Simulation summary

MS0 predicts that NaOsF6 (space group No. 148) has a cell volume V (hexagonal axes, 24 atoms) of 317.4 Å³.
r2SCAN meta-GGA predicts that CaNiGe2 (space group Cmcm) has a cell volume V of 291.4 Å³, a number of formula units Z of 4 and a volume per atom of 18.21 Å³.
r2SCAN+D3(BJ) predicts that Mg2HgSeTe2 (space group No. 1) has a cell volume V (6 atoms) of 187.2 Å³.
HSE06 hybrid DFT predicts that La2Ga3Ge (space group No. 25) has a cell volume V (6 atoms) of 140.8 Å³.